PBEsol run on rhombohedral Ho1 S2 Tl1 (No. 166) (remark: not the ground state) finished: unit-cell volume (hexagonal axes, 12 atoms) = 296.9 Å³, volume per atom = 24.74 Å³
MACE-MPA-0 (machine-learned potential) run on tetragonal Cd1 Sb1 (No. 123) finished: conventional cell volume = 116.7 Å³, number of formula units Z = 2
r2SCAN run on hexagonal Mo1 Ru1 Si1 (No. 187) finished: volume of the unit cell (Z = 1) = 41.71 Å³, volume per atom = 13.90 Å³
PBE run on Ga3N2As (Imm2) finished: volume of the conventional unit cell = 180.5 Å³, number of formula units Z = 2
PBE run on In2GaAlP4 (P3m1) finished: unit cell volume (8 atoms) = 188.7 Å³
LAK run on MgBe2P2 (P-3m1) finished: unit cell volume (5 atoms) = 71.40 Å³
r2SCAN+rVV10 run on C10H20Cl2N4Pd (P21/c) finished: unit-cell volume (Z = 2) = 673.4 Å³, volume per atom = 9.100 Å³
SevenNet-l3i5+D3(BJ) (machine-learned potential) run on monoclinic Lu1 Nb1 S6 (No. 6) finished: volume of the unit cell (8 atoms) = 157.5 Å³